DFT results

Compound & Case & Theory & Remark & Result \\
\hline
In substituting for Si at the Ti$_{5}$Si$_{3}$(10-11)/Si(001) interface & 1.69×10¹⁴ per cm² & r2SCAN meta-GGA & another sort of site lies lower; the contact is strongly strained; an idealized interface; this method failed its lab check & energy with respect to the main interfacial site when replacing Si in the silicon interior 1.38 eV; substitutional impurity energy in the seventh atomic plane of silicon, referenced to the principal interface site 1.28 eV; E(Si site, 3rd atomic layer of Si) − E(main interface site) 0.00 eV; ΔE (substituting for Si in Si atomic layer 2, relative to the main interface site) 0.23 eV; energy with respect to the main interfacial site when replacing Si in the first atomic layer of silicon 0.45 eV; E(Ti site, bulk Ti$_{5}$Si$_{3}$) − E(main interface site) 0.68 eV \\
Be_Al, Be_Ga or Be_In at the In$_{0.5}$Al$_{0.5}$P/In$_{0.5}$Ga$_{0.5}$P(001) interface & 1.55×10¹⁴ per cm² & r2SCAN meta-GGA & - & E(In site, bulk In$_{0.5}$Ga$_{0.5}$P) − E(main interface site) 0.02 eV; E(Ga site, bulk In$_{0.5}$Ga$_{0.5}$P) − E(main interface site) -0.03 eV; energy on the Ga site in the eighth atomic layer of In$_{0.5}$Ga$_{0.5}$P relative to the main interface site -0.03 eV; site energy w.r.t. the main interface site (substituting for In, 4th In$_{0.5}$Ga$_{0.5}$P atomic layer) 0.06 eV; site energy w.r.t. the main interface site (substituting for Ga, 4th In$_{0.5}$Ga$_{0.5}$P atomic layer) 0.00 eV; E$_{rel}$ (Ga site, In$_{0.5}$Ga$_{0.5}$P atomic layer 2, main interface site = 0) 0.03 eV \\
Na as an interstitial at the interface of Ge on Si(111) & 1.95×10¹⁴ per cm² & HSE06 hybrid DFT & - & energy of an interstitial in Si away from the interface, relative to the main interface site 0.20 eV; interfacial interstitial energy relative to the main interface site 0.00 eV; energy of an interstitial in Ge away from the interface, relative to the main interface site 0.06 eV \\
Ga substituting for Si at the NiSi(100)/Si(111) interface & 1.3×10¹⁴ per cm² & r2SCAN meta-GGA & the contact is strongly strained; an idealized interface; this method failed its lab check & relative energy (substituting for Si in atomic layer 3 of NiSi, vs. main interface site) 0.13 eV; E(Si site, bulk NiSi) − E(main interface site) 0.40 eV \\
Li_i at the Ge/Si(111) heterointerface & 1.95×10¹⁴ per cm² & r2SCAN meta-GGA & - & energy of an interstitial in Si away from the interface, relative to the main interface site -0.05 eV; interfacial interstitial energy relative to the main interface site 0.00 eV; energy of an interstitial in Ge away from the interface, relative to the main interface site 0.10 eV \\
Cu as an interstitial at the interface of GaP on Si(001) & 1.69×10¹⁴ per cm² & HSE06 hybrid DFT & - & energy of an interstitial in Si away from the interface, relative to the main interface site -0.01 eV; interfacial interstitial energy relative to the main interface site 0.00 eV; energy with respect to the main interfacial site when replacing Si in the first atomic layer of silicon 0.35 eV; energy of an interstitial in GaP away from the interface, relative to the main interface site 0.68 eV \\
La substituting for W at the WSi$_{2}$(110)/Si(001) interface & 1.12×10¹⁴ per cm² & r2SCAN meta-GGA & another sort of site lies lower; an idealized interface; this method failed its lab check & ΔE vs. main interface site (Si site, WSi$_{2}$ atomic layer 1) -1.00 eV; energy with respect to the main interfacial site when replacing Si in the first atomic layer of silicon -1.10 eV; ΔE(X_W, interface) vs. main interface site 0.00 eV; E$_{rel}$ (W site, WSi$_{2}$ atomic layer 2, main interface site = 0) 0.47 eV; E(W site, bulk WSi$_{2}$) − E(main interface site) 5.84 eV; E(Si site, bulk WSi$_{2}$) − E(main interface site) 5.90 eV \\
P substituting for Si at the Pt$_{2}$Si(001)/Si(001) interface & 1.69×10¹⁴ per cm² & r2SCAN meta-GGA & the contact is strongly strained; an idealized interface; this method failed its lab check & E(Si site, bulk Pt$_{2}$Si) − E(main interface site) 1.04 eV \\
Ge substituting for Si at the type-A CoSi$_{2}$(111)/Si(111) interface & 1.95×10¹⁴ per cm² & r2SCAN meta-GGA & the contact is strongly strained; an idealized interface; this method failed its lab check & E(Si site, bulk CoSi$_{2}$) − E(main interface site) 0.65 eV \\
Cu as an interstitial at the interface of NiSi(101) on Si(111) & 1.95×10¹⁴ per cm² & r2SCAN meta-GGA & another sort of site lies lower; a lone dopant may differ; an idealized interface; this method failed its lab check & energy of an interstitial in Si away from the interface, relative to the main interface site 1.80 eV; interfacial interstitial energy relative to the main interface site 0.00 eV; energy of an interstitial in NiSi away from the interface, relative to the main interface site 1.83 eV; E(Ni site, bulk NiSi) − E(main interface site) 0.49 eV \\